Crystal & Symmetry & Case & Method & Remark & Result \\
\hline
Cs$_3$HoNb$_2$O$_8$ & P-3m1 & - & HSE06 hybrid DFT & 4f levels left out & calculated band gap 6.00 eV \\
AlCuGeS$_4$ & I-4 & antisite Ge on the Al sublattice ($\mathrm{Ge_{Al}}$) & HSE06 hybrid DFT & - & (+/0) charge transition level above the VBM 2.06 eV; (+/0) charge transition level below the CBM 0.91 eV; (0/-) charge transition level above the VBM 2.13 eV; (0/-) charge transition level below the CBM 0.84 eV \\
Co$_2$NZr$_6$ & P2$_1$/c & - & r2SCAN meta-GGA & - & calculated band gap 0.00 eV \\
Fm-3m VH2(110) on F-43m YPtSb(110) & - & - & r2SCAN+rVV10 & this method failed a lab check: work of separation & work of separation 2.01 J/m² \\
Mg$_3$Pb$_5$S$_8$ & R3m & - & r2SCAN meta-GGA & - & formation energy from the elements -0.87 eV/atom \\
Al$_9$La$_{11}$Ni$_4$ & Cmmm & - & r2SCAN meta-GGA & - & mean Bader basin volume V$_{Bader}$ of La 24.3 Å³; mean Bader basin volume V$_{Bader}$ of Ni 20.9 Å³; mean Bader basin volume V$_{Bader}$ of Al 27.2 Å³ \\
GeTi$_3$ & I-4 & dilute limit of Sb doping & r2SCAN meta-GGA & it replaces Ge & solution enthalpy at the solid solubility limit 0.18 eV; solute relaxation volume 7.5 Å³ per solute atom \\
Ba$_3$Cu$_2$Si$_4$ & C2/m & - & r2SCAN meta-GGA & - & stiffness matrix element C$_{46}$ -0.1 GPa \\
Mn$_2$O$_5$Y & Pbam & - & r2SCAN+U & - & specific heat c at room temperature 0.534 kJ/(kg K) \\
HfMgO$_6$ScY & R3 & - & HSE06 hybrid DFT & - & formation energy from the elements -3.46 eV/atom \\
FeGe$_3$Mn$_3$ & Pmma & - & r2SCAN meta-GGA & - & formation energy from the elements -0.08 eV/atom \\
Th2GeSe & R-3m & - & r2SCAN+rVV10 & - & product of resistivity and electron mean free path along the least favourable axis 15.8 ×10⁻¹⁶ Ω m² \\